DFT results

PBEsol gives La2Pd2ZnSn (Pmc21) an E_f of -0.79 eV atom⁻¹.

MACE-MPA-0 (machine-learned potential) predicts that GaInS3 (P6_3/mmc) has an E_f of -0.51 eV atom⁻¹.

MACE-MPA-0 (machine-learned potential) predicts that AlFeKH6 (P312) has an E_f of -0.25 eV atom⁻¹.

r2SCAN predicts that RuBaPoO6 (P312) has an E_f of -1.55 eV atom⁻¹.

r2SCAN+rVV10 predicts that InSiS3 (P-31m) has an E_f of -0.73 eV atom⁻¹.

r2SCANh gives B11 AgZr (P4/nmm) an E_f of -0.12 eV atom⁻¹.

r2SCAN+U predicts that Ni2TlCs2F7 (I4/mmm) has an E_f of -2.49 eV atom⁻¹.

r2SCAN+rVV10 predicts that Sn3Pb2Se6 (C2/m) has an E_f of -0.47 eV atom⁻¹.

mBEEF gives In3AuNd (I4mm) (remark: doubtful: it includes the strain energy of another functional's geometry) an E_f of -0.61 eV atom⁻¹.

PBEsol predicts that Pt6RuMn (Fm-3m) has an E_f of -0.15 eV atom⁻¹.

PET-OMat-S (machine-learned potential) predicts that HgSe (mercuric selenide) (P4_2/mnm) has an E_f of -0.17 eV atom⁻¹. Experiment gives HgSe (sphalerite, F-43m) a formation enthalpy of -59.413 kJ/mol (298 K).

PBEsol predicts that NbTaAs2 (Pc) has an E_f of -0.68 eV atom⁻¹.

r2SCAN predicts that Ga2CuTi6 (P-62m) has an E_f of -0.29 eV atom⁻¹.

optB88-vdW predicts that Pb2NaKBr6 (R3) (remark: doubtful: it includes the strain energy of another functional's geometry) has an E_f of -1.50 eV atom⁻¹.

PBEsol gives Ni5PdCo6 (Immm) an E_f of 0.03 eV atom⁻¹.

r2SCAN+rVV10 predicts that CdLiRbS2 (C2/m) has an E_f of -1.22 eV atom⁻¹.

r2SCAN gives In2Y6ON (Fm-3m) an E_f of -1.39 eV atom⁻¹.

MS2 gives Al2Li3 (R-3m) an E_f of -0.21 eV atom⁻¹.

PET-OMat-S (machine-learned potential) predicts that AgCsBr3 (I4/mmm) has an E_f of -1.06 eV atom⁻¹.

PBEsol predicts that MnPt3Fe4 (Pmmm) has an E_f of -0.07 eV atom⁻¹.

r2SCAN+rVV10 gives Ni2Ca3Ba (C2/m) an E_f of -0.01 eV atom⁻¹.

r2SCAN gives Bi2Pt6P (C2/m) an E_f of -0.19 eV atom⁻¹.

MACE-MPA-0 (machine-learned potential) predicts that Sn3In3Au4Sb2 (R3m) has an E_f of -0.14 eV atom⁻¹.

r2SCAN predicts that Cr2FeIr (Immm) has an E_f of -0.04 eV atom⁻¹.

r2SCAN predicts that LaMo3N5 (Pbcm) (no spin) has an E_f of -0.93 eV atom⁻¹.

SevenNet-l3i5 (machine-learned potential) predicts that Sn2Sb3O10 (C2/m) has an E_f of -1.37 eV atom⁻¹.

HSE06 predicts that AuCuSr4 (P4/mmm) (remark: doubtful: it includes the strain energy of another functional's geometry) has an E_f of -0.17 eV atom⁻¹.

r2SCAN predicts that Cs4Se2TeS3 (P1) has an E_f of -0.96 eV atom⁻¹.

MACE-MPA-0 (machine-learned potential) gives Co4Pd4Fe (C2/m) an E_f of 0.03 eV atom⁻¹.

r2SCAN+rVV10 gives SnCeNa2I8 (P2/m) an E_f of -1.12 eV atom⁻¹.

OFR2 gives Ba5O4 (I4/m) (remark: doubtful: it includes the strain energy of another functional's geometry) an E_f of -2.29 eV atom⁻¹.

AM05 predicts that W3Ta2Ti (Amm2) (remark: doubtful: it includes the strain energy of another functional's geometry) has an E_f of -0.04 eV atom⁻¹.